DFT results

crystal & space group & method & result \\
\hline
alpha-Co2P2O7 & P21/c, no. 14 & HSE & magnetic moment 0.00 μB per atom \\
Lu3SCl7 & P3m1, no. 156 & r²SCAN+rVV10 & electron band mass 1.20 m_e \\